First-principles data

compound  space group  theory  result
BaMgPt2Si2  P-3m1  r²SCAN  states at Fermi level with spin-orbit coupling 0.43 per eV per atom
BiCuSe3  C2/m, #12  r²SCAN+rVV10  states at Fermi level with spin-orbit coupling 0.33 per eV per atom
Tl2WBr8  C2/m  r²SCAN+rVV10  states at Fermi level with spin-orbit coupling 0.25 per eV per atom
NiRu4Ir4  I4/mmm, #139  r²SCAN  states at Fermi level with spin-orbit coupling 0.82 per eV per atom; cohesive energy with spin-orbit coupling 6.07 eV/atom
Na3Y2PaSe6  C2/m  r²SCAN+rVV10  states at Fermi level with spin-orbit coupling 0.48 per eV per atom
Mg3Bi  Pm-3m  r²SCAN  states at Fermi level with spin-orbit coupling 0.39 per eV per atom
Li3YbSb2  P-3m1  r²SCAN  states at Fermi level with spin-orbit coupling 0.90 per eV per atom
Sc5Mg2Ir2Au  P4/mbm, #127  r²SCAN  states at Fermi level with spin-orbit coupling 0.89 per eV per atom